Simulation summary

| Formula | Space group | System | Theory | Remark | Intragrain lattice thermal conductivity along a for a grain size of 100 nm [W/(m·K)] | b-axis κph within one 100 nm crystallite [W/(m·K)] | Single-grain lattice thermal conductivity κl (c axis, 100 nm grain) [W/(m·K)] |
|---|---|---|---|---|---|---|---|
| TmOI | P4/nmm | at 600 K | r²SCAN+rVV10 | - | 3.5 | 3.5 | 0.27 |
| tetragonal MgZrN2 | I41/amd | at 600 K | r2SCAN | - | 4.0 | 4.0 | 3.5 |
| rhombohedral BiSc(BO3)2 | R-3 | at 300 K | r2SCAN | - | 3.9 | 3.9 | 2.9 |
| tetragonal KNiPS4 | P42/mnm | at 300 K | r²SCAN+rVV10 | - | 1.6 | 1.6 | 0.38 |
| monoclinic Fr2Ti2O5 | C2/m | at 600 K | r²SCAN+U | - | 1.5 | 1.9 | 0.70 |
| orthorhombic Sr4GaRuO8 | Cmmm | at 300 K | r2SCAN | - | 3.7 | 3.1 | 3.6 |
| Ni3P-type Ta3Ge | - | at 600 K | r2SCAN | metallic, and in good metals electrons carry most of the heat; the lattice part leaves out scattering by electrons, so may be too high | 1.6 | 1.6 | 2.8 |
| orthorhombic Ba3NbAs3O | Pnma | at 300 K | r²SCAN+rVV10 | - | 2.1 | 1.6 | 0.88 |
| Sc3AsTe3 | P21/m | at 600 K | r²SCAN+rVV10 | - | 1.1 | 2.5 | 1.2 |
| hexagonal MnV3S8 | P63mc | at 300 K | r2SCAN | - | 2.6 | 2.6 | 2.2 |
| tetragonal Sr2MnTiO6 | P4/mmm | at 300 K | r²SCAN+U | - | 5.8 | 5.8 | 7.6 |
| monoclinic BaSrGaGeN | P21/m | at 600 K | r²SCAN+rVV10 | - | 0.95 | 1.9 | 0.84 |